DFT results

- InN (F-43m): GFN1-xTB (tight binding) unit cell volume 139.3 Å³, number of formula units Z 4, volume per atom 17.41 Å³
- NaCl-type barium monotelluride: DFT (PBEsol) unit cell volume 338.5 Å³, number of atoms in the cell 8
- Hf-Cd-Bi compound Hf6CdBi2 (#189): r²SCAN+rVV10 unit cell volume (Z = 1) 201.3 Å³
- ordered TiPtSi0.5Ge0.5 (#115): PET-OMAD-S (machine-learned potential) unit cell volume 101.6 Å³, number of atoms in the cell 6, volume per atom 16.93 Å³
- Os-Al compound OsAl2 (#180): r2SCAN meta-GGA unit cell volume 124.6 Å³, number of atoms in the cell 9
- SrAg2Se2 (strontium silver selenide) (#164): PET-OMAD-S (machine-learned potential) unit cell volume (Z = 1) 118.6 Å³, volume per atom 23.72 Å³
- Cs2LiInH6 (cesium lithium indium hydride) (#164): r²SCANh unit cell volume 178.6 Å³, number of atoms in the cell 10
- Ta-Co-Al compound TaCo6Al5 (#65): r2SCAN meta-GGA unit cell volume 286.0 Å³, number of atoms in the cell 24
- AgInS2 (AIS) (#186): r2SCAN meta-GGA unit cell volume (8 atoms) 173.4 Å³, volume per atom 21.67 Å³
- Sn2Ge2AsS2Cl (#6): rev-vdW-DF2 unit cell volume 194.3 Å³, number of atoms in the cell 8, volume per atom 24.28 Å³
- Ba3AsClBr2 (#123): PET-MAD-S 1.6 (machine-learned potential) unit cell volume 282.3 Å³, number of atoms in the cell 7, volume per atom 40.33 Å³
- Rb2CuAgZn2S4 (#12): r2SCAN meta-GGA unit cell volume 482.6 Å³, number of formula units Z 2
- Mo-Ir-Cu compound Mo6IrCu (#123): DFT-LDA unit cell volume (Z = 1) 114.8 Å³, volume per atom 14.34 Å³
- HfSi2O6 (#21): SevenNet-l3i5 (machine-learned potential) unit cell volume (Z = 2) 309.9 Å³
- InGa5Sb2As4 (#6): DFT (PBE) unit cell volume (12 atoms) 323.9 Å³, volume per atom 26.99 Å³
- K2Cd4MnO4(ClO4)(OH)8 (#2): r2SCAN meta-GGA unit cell volume 822.4 Å³, number of formula units Z 2